First-principles data

| Crystal | Symmetry | Functional | Result |
|---|---|---|---|
| TaAsS | P2$_1$/c | r²SCAN | unit cell volume 225.3 Å³; number of formula units Z 4 |
| GaCoFeTi | F$\bar{4}$3m | r²SCAN | unit cell volume 190.9 Å³; number of formula units Z 4 |
| Pt$_2$YSr | Pmn2$_1$ | r²SCAN | unit cell volume (8 atoms) 193.8 Å³ |
| Al$_2$Ni$_2$PtCu | Amm2 | EAM (force field) | unit cell volume (Z = 2) 158.9 Å³ |
| Sc2O2S | P63/mmc | r²SCAN | unit cell volume (Z = 2) 135.2 Å³ |
| GaAu$_2$AgBa | I$\bar{4}$m2 | r²SCAN | unit cell volume 238.9 Å³; number of formula units Z 2 |
| HgCdO$_2$ | P4/nmm | r²SCAN | unit cell volume 109.7 Å³; number of atoms in the cell 8; volume per atom 13.72 Å³ |
| CsH2As | Amm2 | r²SCAN | unit cell volume (8 atoms) 192.0 Å³; volume per atom 24.00 Å³ |